DFT results

CoGd2Si2 (space group C2/m)
functional: r²SCAN
states at the Fermi level per eV per atom of its element (Gd 5d): 0.55
states at the Fermi level per eV per atom of its element (Gd 4f): 0.023
states at the Fermi level per eV per atom of its element (Co 3d): 1.05
states at the Fermi level per eV per atom of its element (Si 3p): 0.27